Q: What does TASK give for SnCdSeTe [Pmn21]?
A: The density of states within about 0.2 eV of the Fermi level is 0.084 states/eV per atom.

Task: estimate the TPSS result for monoclinic HfTa4C3N [Cm, monoclinic] (+1% axial strain in the [100] direction).
Answer: density of states within about 0.2 eV of the Fermi level 0.431 states/eV per atom